Computed values

With rMS-RPBEl, we obtain for SrIr2B2 (strontium iridium boride) (Fddd, #70) a conventional cell volume of 616.2 Å³, a number of atoms in the cell of 40 and a volume per atom of 15.41 Å³.